First-principles data

Task: estimate the PET-OMat-S (machine-learned potential) result for LiAlS2 (R-3m).
Answer: lowest optical phonon at the zone centre (negative if imaginary) -199.2 cm⁻¹